{"compound": "La2RuAl", "space_group": "Cm", "method": "r2SCAN meta-GGA", "product of resistivity and electron mean free path along the least favourable axis [×10⁻¹⁶ Ω m²]": 41.3, "spin polarisation of the current [%]": -3}
{"compound": "Ni4Pt2Ge", "space_group": "P1", "method": "r2SCAN meta-GGA", "product of resistivity and electron mean free path along the least favourable axis [×10⁻¹⁶ Ω m²]": 16.9, "spin polarisation of the current [%]": 62}
{"compound": "LaPd2Si3", "space_group": "I4/mmm", "method": "r2SCAN meta-GGA", "product of resistivity and electron mean free path along the least favourable axis [×10⁻¹⁶ Ω m²]": 36.4}
{"compound": "CoRh2Al4", "space_group": "P4/mmm", "method": "r2SCAN meta-GGA", "product of resistivity and electron mean free path along the least favourable axis [×10⁻¹⁶ Ω m²]": 18.9}